Computed values

According to r2SCAN+rVV10, CuAsTeSe in R3m has a valence-band separation E$_{v1}$ − E$_{v2}$ of 0.00 eV.